First-principles data

* ordered Sr0.5Ca0.5N2 in C2, no. 5: r2SCAN volume of the unit cell 168.4 Å³, number of atoms in the cell 12
* Rb2Tl2GeO4 in P2_1/m, no. 11: r2SCAN+rVV10 volume of the unit cell (Z = 2) 362.7 Å³